1. Pd16Se7 (space group I-43m, cubic): r2SCAN G 28.2 GPa, E 78.7 GPa, Poisson's ratio (μ) 0.40, density 9.45 g/cm^3, bulk modulus of elasticity 127 GPa, universal anisotropy index A^U 0.04
2. Fe3Ge2O8 (space group P2_1/c, monoclinic), evaluated at temperature T = 300 K: r2SCAN+U lattice thermal conductivity along the a axis within a single 100 nm grain 3.8 W m⁻¹ K⁻¹, intragrain lattice thermal conductivity along b for a grain size of 100 nm 4.4 W m⁻¹ K⁻¹, c-axis lattice thermal conductivity of a single 100 nm grain 3.9 W m⁻¹ K⁻¹
3. RaZnAm2S5 (space group I4/mcm, tetragonal): r2SCAN net magnetization 1.33 Bohr magnetons per atom
4. Fe3Co4Ge2 (space group P-3m1), (01-13) surface, ending in Fe3Co4Ge2 over Fe3Co4Ge2: r2SCAN work function φ 4.74 eV